At the r²SCAN level, tetragonal Ta5Nb2 [I4/mmm, #139] shows a C11 of 268 GPa, a C12 of 157 GPa, a C13 of 158 GPa, a C33 of 272 GPa, a C44 of 42.6 GPa and a C66 of 56.7 GPa.
At the r²SCAN level, tetragonal ZnInGaS4 [I-4, #82] shows a C16 of -0.9 GPa.
At the r2SCAN+rVV10 level, triclinic Lu2Te5O13 [P-1, #2] shows a C45 of 1.4 GPa, a C46 of 0.6 GPa and a C56 of -4.8 GPa.
According to r2SCAN+rVV10, Sr4GeAs4 [P42/nmc] has a C11 of 84.2 GPa, a C12 of 35.0 GPa, a C13 of 25.1 GPa, a C33 of 82.6 GPa, a C44 of 24.4 GPa and a C66 of 40.8 GPa.
At the r²SCAN level, hexagonal ScZr2Zn6 [P6/mmm, #191] shows a C11 of 216 GPa, a C12 of 51.8 GPa, a C13 of 67.5 GPa, a C33 of 147 GPa and a C44 of 71.7 GPa.
At the r2SCAN+rVV10 level, monoclinic CuMgScTe3 [P2_1/m, #11] (remark: elastically unstable) shows a C46 of 7.6 GPa.
At the r²SCAN level, orthorhombic Li3AlSiO5 [Pna2_1, #33] shows a C11 of 174 GPa, a C12 of 60.9 GPa, a C13 of 50.8 GPa, a C22 of 146 GPa, a C23 of 49.8 GPa and a C33 of 171 GPa.
At the r²SCAN level, tetragonal MnAg2Au [I4/mmm, #139] shows a C11 of 139 GPa, a C12 of 114 GPa, a C13 of 93.6 GPa, a C33 of 142 GPa, a C44 of 48.7 GPa and a C66 of 69.3 GPa.
According to r2SCAN+rVV10, C16H22N10O10 [P-1] has a C11 of 25.2 GPa, a C12 of 4.1 GPa, a C13 of 8.6 GPa, a C22 of 21.0 GPa, a C23 of 12.7 GPa and a C33 of 46.9 GPa.
According to r²SCAN, orthorhombic SrAuGa2Ge [Imm2, #44] has a C11 of 82.7 GPa, a C12 of 50.8 GPa, a C13 of 70.2 GPa, a C22 of 92.3 GPa, a C23 of 49.7 GPa and a C33 of 102 GPa.
At the r²SCAN level, orthorhombic CaTiN2 [Pmmn, #59] shows a C11 of 143 GPa, a C12 of 152 GPa, a C13 of 74.3 GPa, a C22 of 256 GPa, a C23 of 101 GPa and a C33 of 229 GPa.
At the r²SCAN level, auerbakhite (Tl2MnAs2S5) shows a C44 of 10.4 GPa, a C55 of 13.3 GPa and a C66 of 17.3 GPa.
According to r²SCAN, Tl3RhO6 [R-3] has a C11 of 201 GPa, a C12 of 92.2 GPa, a C13 of 104 GPa, a C33 of 175 GPa, a C44 of 42.3 GPa and a C14 of -2.5 GPa.
According to r²SCAN, tetragonal Sc8GaS4 [I4/m, #87] has a C11 of 139 GPa, a C12 of 51.9 GPa, a C13 of 51.8 GPa, a C33 of 161 GPa, a C44 of 54.8 GPa and a C66 of 38.5 GPa.
According to r2SCAN+rVV10, monoclinic C7H5MgNO5 [P2_1/c, #14] has a C11 of 127 GPa, a C12 of 17.7 GPa, a C13 of 36.5 GPa, a C22 of 29.4 GPa, a C23 of 21.3 GPa and a C33 of 58.0 GPa.
According to r²SCAN, LaGa2Al [C2/m] has a C11 of 163 GPa, a C12 of 34.5 GPa, a C13 of 33.4 GPa, a C22 of 140 GPa, a C23 of 47.8 GPa and a C33 of 150 GPa.
At the r²SCAN level, Ca3MgPt3 [Cmcm] shows a C11 of 112 GPa, a C12 of 53.6 GPa, a C13 of 52.8 GPa, a C22 of 98.4 GPa, a C23 of 56.2 GPa and a C33 of 110 GPa.
At the r²SCAN level, monoclinic Ba3Au4Si4 [C2/m, #12] shows a C46 of 1.0 GPa.
At the r2SCAN+U level, rhombohedral NiPd(BO3)2 [R-3, #148] shows a C11 of 391 GPa, a C12 of 129 GPa, a C13 of 111 GPa, a C33 of 220 GPa, a C44 of 86.6 GPa and a C14 of 33.5 GPa.
According to r²SCAN, tetragonal NiMnN2 [I-42d, #122] has a C11 of 223 GPa, a C12 of 160 GPa, a C13 of 156 GPa, a C33 of 217 GPa, a C44 of 61.9 GPa and a C66 of 56.0 GPa.
At the r2SCAN+rVV10 level, hexagonal SnTe2 [P6_3mc, #186] shows a C11 of 73.3 GPa, a C12 of 34.0 GPa, a C13 of 23.1 GPa, a C33 of 29.5 GPa and a C44 of 8.2 GPa.
At the r²SCAN level, Zr6SnO2F22 [P63mc] shows a C11 of 194 GPa, a C12 of 120 GPa, a C13 of 42.6 GPa, a C33 of 266 GPa and a C44 of 42.8 GPa.
At the r2SCAN+rVV10 level, RbAlP2S7 [C2] shows a C46 of -0.7 GPa.
At the r2SCAN+rVV10 level, triclinic C7H11KO9S [P-1, #2] shows a C24 of 2.9 GPa, a C25 of -2.1 GPa, a C26 of 0.4 GPa, a C34 of 7.5 GPa, a C35 of -0.1 GPa and a C36 of -4.5 GPa.